DFT results

Task: estimate the HISS+SOC result for Cu2CdTiS2Se2 (C2).
Answer: average volume per atom 21.8 Å³/atom

Q: What does EAM (force field) give for TaPd6Al (P4/mmm, #123) ([001] axis strained uniaxially by -1%)?
A: The average volume per atom is 15.4 Å³/atom.

Q: What does DFT (PBEsol) give for Mo5PtAl2 (P-4m2, #115)?
A: The average volume per atom is 15.0 Å³/atom.

Q: What does MACE-MPA-0+D3(BJ) (machine-learned potential) give for Rb4RuO4 (C2/m, #12)?
A: The average volume per atom is 21.3 Å³/atom.